Crystal	Symmetry	System	Functional	Remark	Surface electron affinity [eV]
Sc7V9O24	P1	(010) surface, ending in O over VO, from the bulk band edges	HSE06	-	2.3
(0001) Ba3SrTa2O9 surface	P-3m1, No. 164	terminated by half a layer of Sr, with Ba beneath, from the bulk band edges	r2SCAN	-	-1.2
(01-12) Sr3NiPtO6 surface	R-3c, No. 167	O-terminated, with SrNi beneath, from the bulk band edges	HSE06	-	1.5
LiBiF6	R-3	(10-14) surface, ending in half a plane of F over half a plane of F and LiBiF2, from the bulk band edges	HSE06	-	7.2
Sr2CoNbO6	Fm-3m	(100) surface, ending in CoNbO4 over Sr2O2, from the bulk band edges	r2SCAN+U	-	3.9
Ag2GeTeS2	Imm2	(010) surface, ending in Ag over S, from the bulk band edges	r2SCAN+rVV10	-	4.8
BiCu2O4	I41/a	(211) surface, ending in BiO over O, from the bulk band edges	HSE06	-	4.4
Bi2In4S9	P21/m	(100) surface, ending in BiS3 over BiIn, from the bulk band edges	r2SCAN+rVV10	-	4.8
Tl2HfSe3	P21/m	(100) surface, ending in Tl over Se, from the bulk band edges	r2SCAN+rVV10	-	3.0
GeAs2Se4	R-3m	(0001) surface, ending in Se over As, from the bulk band edges	r2SCAN+rVV10	-	4.5
(21-31) Y6ZrO12 surface	R-3, No. 148	terminated by 2 O (out of 3 O), with O, 2 O, Y, Y, Y2Zr, Y, Y, 2 O, O, 3 O and 3 O beneath, from the bulk band edges	r2SCAN	-	5.3
(11-20) SrMg2P2 surface	P-3m1, No. 164	thickness t = 12.8 Å	mBEEF	-	2.4
Pr2TiO5	Pnma	(001) surface, ending in O over Pr, from the bulk band edges	HSE06	4f levels left out	1.0
(010) Mg2TeSe surface	Cm, No. 8	Mg2TeSe-terminated, with Mg2TeSe beneath, from the bulk band edges	r2SCAN+rVV10	-	3.3
(001) TlCO2H surface	Pnna, No. 52	thickness t = 11.7 Å	PBEsol	-	3.3
Ca3Al2As4	C2/c	(10-1) surface, ending in Al over CaAs, from the bulk band edges	HSE06	-	2.4
anorpiment (As2S3)	P-1, No. 2	(011) surface plane, S-terminated, with S, As, As and S beneath, from the bulk band edges	HSE06	-	3.8
(010) SrCuBiSe3 surface	P21/m, No. 11	thickness t = 8.2 Å	HSE06	-	3.2
(101) andalusite-type Al2GeO5 surface	-	O-terminated, with O and AlGe beneath, from the bulk band edges	r2SCAN	-	3.5
(110) ZnSiAsP surface	I212121, No. 24	ZnSiP2-terminated, with ZnSiAs2 beneath, from the bulk band edges	r2SCAN	-	4.0
(010) GeSiN2O surface	Cc, No. 9	thickness t = 11.3 Å	MS1	-	3.8
matlockite-type PbFI	-	two-dimensional (2D) nanosheet, 1-layer-thick film	HSE06	-	4.0
(110) YCu7O12 surface	Im-3, No. 204	terminated by 2 O, with O beneath, from the bulk band edges	HSE06	-	6.1
(11-1) Ba3S4I2 surface	C2/c, No. 15	I-terminated, with Ba beneath, from the bulk band edges	r2SCAN+rVV10	-	2.5
(111) MgB2C2 surface	Cmce, No. 64	B-terminated, with C, B, C and BC beneath, from the bulk band edges	r2SCAN	-	3.4